DFT results

At the r2SCAN level, tetragonal Cs4Ta3VN8 (space group P-4, No. 81) shows a unit-cell volume (16 atoms) of 329.9 Å³.

According to r2SCAN+U, NaBiMnF6 (space group P-31c) has a cell volume V (18 atoms) of 266.8 Å³.

According to r2SCAN, orthorhombic NaAl2F7 (space group Cmcm, No. 63) has a volume of the unit cell (Z = 4) of 468.4 Å³.

According to HSE06, orthorhombic YSc6GaN8 (space group Cmmm, No. 65) has a cell volume V of 367.5 Å³, a number of formula units Z of 2 and a volume per atom of 11.49 Å³.

According to r2SCAN, hexagonal Y2TeS (space group P63/mmc, No. 194) has a conventional cell volume of 199.2 Å³ and a number of atoms in the cell of 8.

At the r2SCAN level, tetragonal Li2AlSn4 (space group P4/mbm, No. 127) shows a cell volume of 309.3 Å³ and a number of formula units Z of 2.

According to MACE-MPA-0 (machine-learned potential), trigonal Ta2CN (space group P-3m1, No. 164) has a cell volume V (Z = 3) of 131.6 Å³.

At the HSE06 level, trigonal In4GeSiS4 (space group P3m1, No. 156) shows a unit-cell volume (10 atoms) of 279.1 Å³.

According to r2SCAN, CaMgGa4 (space group P-6m2) has a conventional cell volume of 117.2 Å³, a number of formula units Z of 1 and a volume per atom of 19.54 Å³.

At the r2SCAN level, tetragonal Fe3Pt7 (space group P4/mmm, No. 123) shows a volume of the conventional unit cell of 290.2 Å³ and a number of formula units Z of 2.

At the rVV10 level, orthorhombic PbHg2ZnTe2S2 (space group Pmm2, No. 25) shows a unit cell volume of 257.3 Å³ and a number of formula units Z of 1.

At the LDA level, Co2ZrSi2 (space group I4/mmm) shows a unit cell volume (Z = 2) of 128.9 Å³.

According to LDA, fergusonite YNbO4 (space group C2/c) has a cell volume V (Z = 4) of 281.6 Å³.

According to PBEsol, monoclinic TaNb2Ni2Al7 (space group Cm, No. 8) has a volume of the conventional unit cell of 357.2 Å³ and a number of formula units Z of 2.

At the r2SCAN+rVV10 level, orthorhombic NaCaTaSe2S2 (space group Pnma, No. 62) shows a unit cell volume of 775.3 Å³ and a number of atoms in the cell of 28.

According to r2SCAN, rhombohedral Hf3O (space group R-3c, No. 167) has a cell volume V (hexagonal axes, Z = 6) of 409.2 Å³.

According to r2SCAN, tetragonal LiSrH2I (space group I4mm, No. 107) has a volume of the unit cell (10 atoms) of 217.9 Å³.

At the PBE+U level, EuMn6Ga2Sn4 (space group P6/mmm) shows a cell volume (Z = 1) of 227.0 Å³.

At the AM05 level, hexagonal SnZnTe2 (space group P63mc, No. 186) shows a cell volume (Z = 2) of 290.3 Å³.

At the r2SCAN level, tetragonal Ta2AgGa5 (space group P4/mmm, No. 123) shows a unit cell volume of 129.7 Å³ and a number of formula units Z of 1.

At the r2SCAN+rVV10 level, RbLa2C6O6N6Cl (space group P63/m) shows a cell volume of 573.3 Å³ and a number of atoms in the cell of 44.

According to PBEsol, anatase-type SnO2 (space group I41/amd, No. 141) has a cell volume of 165.1 Å³, a number of atoms in the cell of 12 and a volume per atom of 13.76 Å³.

According to PET-OMAD-S (machine-learned potential), TaNb3BiN3 (space group Cm) has a unit cell volume (Z = 2) of 233.5 Å³.

At the PBEsol level, cubic TaSi2 (space group Fm-3m, No. 225) shows a unit cell volume (12 atoms) of 215.3 Å³.